Simulation summary

We ran r²SCAN+rVV10 on trigonal Cs$_3$BaPb$_2$Cl$_9$ [P-3m1] and found that its mean Bader basin volume (Cs) is 42.7 Å³, its mean Bader basin volume (Ba) is 27.0 Å³, its mean Bader basin volume (Pb) is 22.9 Å³ and its mean Bader basin volume (Cl) is 37.2 Å³.
We ran r2SCAN on monoclinic YAg$_2$Zn$_2$ [C2/m] and found that its states at the Fermi level is 0.34 per eV per atom.
We ran r²SCAN+U+rVV10 on monoclinic MnZrF$_6$·5H$_2$O [C2] and found that its mean Bader charge (Mn) is 1.64 e, its mean Bader charge (Zr) is 2.89 e, its mean Bader charge (O) is -1.28 e, its mean Bader charge (H) is 0.65 e and its mean Bader charge (F) is -0.77 e.
When zinc-blende CoN is calculated with LDA, the density of states within about 0.2 eV of the Fermi level is 0.691 states/eV per atom and the mean Fermi velocity is 5.129 10⁵ m/s.
When orthorhombic Ni$_2$Ta$_{11}$Se$_8$ [Pnnm] is calculated with r2SCAN, the formation energy is -0.64 eV per atom.
When monoclinic MnCu$_3$Fe$_6$Al$_6$ [C2] ((010) in-plane biaxial strain of -0.5%) is calculated with PBEsol, the lattice constant a is 4.902 Å, the lattice constant b is 16.26 Å, the lattice constant c is 4.902 Å, the density is 6.721 g/cm³, the mean distance to the nearest neighbour is 2.409 Å and the shortest distance from Cu to its first shell of neighbours is 2.451 Å.
We ran AMSET without the carriers' screening of phonons (r²SCAN's bands fitted to HSE06's, with spin-orbit coupling) on orthorhombic Ba$_3$Al$_2$Sb$_4$ [Pnnm] (temperature: 900, bands: hse06, carriers: holes, doping: 19) and found that its mobility of holes at 900 K by AMSET is 15 cm²/(V s), its mobility of holes at 900 K by AMSET along the second-best axis is 8 cm²/(V s), its share of polar phonons in the pure crystal's scattering of holes at 900 K is 92 %, its rate at which polar phonons scatter holes in the pure crystal at 900 K is 211.0 per ps, its mobility with 10¹⁹ holes per cm³ at 900 K by AMSET is 14 cm²/(V s) and its conductivity with 10¹⁹ holes per cm³ at 900 K by AMSET is 23 S/cm.
When Ba3DyRu2O9 [P63/mmc] is calculated with r2SCAN (remark: 4f levels left out; 4f moments left out), the gap slope with pressure is 17.1 meV/GPa, the calculated gap slope with log volume is -2.27 eV, the log moment slope with log volume is 0.14 and the hydrostatic bulk modulus is 132 GPa.
We ran r2SCAN on monoclinic KCoZrS$_3$ [P2$_1$/m] and found that its formation energy is -1.45 eV per atom.
We ran r²SCAN+rVV10 on orthorhombic AgSbS$_2$ [Pnma] and found that its highest phonon frequency is 347 cm-1 and its highest longitudinal phonon frequency at gamma is 347 cm-1.
When HfMnP [Pnma] (j: 0.9, double counting: fixed, bands: pbesol, kelvin: 600) is calculated with PBEsol+DMFT at 600 K with J = 0.9 eV and a fixed double counting, paramagnetic, the paramagnet's gap by DMFT is 0.0 eV, the paramagnet's largest lasting local moment along one axis by DMFT is 2.14 μB and the largest instantaneous local moment along one axis by DMFT is 2.75 μB.
When monoclinic Mg$_3$Pd$_4$Al$_7$ [C2/m] is calculated with r2SCAN, the nearest neighbours (Pd–Al) is 2.48 Å and the nearest neighbours (Mg–Pd) is 2.76 Å.
We ran r2SCAN on SrInSn [P-6m2] and found that its unscreened plasma energy of free electrons is 4.42 eV, its least unscreened plasma energy over polarisations is 3.07 eV, its lowest plasmon is 11.30 eV, its interband onset is 0.52 eV, its sunlight absorbed by an opaque piece is 51 % and its daylight through a 10 nm film is 26 %.
We ran r2SCAN on Ag4SnBi [F-43m] and found that its volume is 21.1 Å³ per atom.
We ran r²SCAN+rVV10 with HSE06 band edges on P63/mmc C(0001) on Pm-3m CsPbF3(110) (remark: this method failed a lab check: a barrier's change between two metals on one substrate) and found that its hole barrier is 0.52 eV.
We ran r2SCAN on monoclinic Ba$_2$RuO$_2$Se$_2$ [C2/m] and found that its shear modulus is 28.7 GPa, its Young's modulus is 73.4 GPa, its Poisson ratio is 0.28, its density is 6.04 g/cm³, its hydrostatic bulk modulus is 53.2 GPa and its universal anisotropy index is 0.50.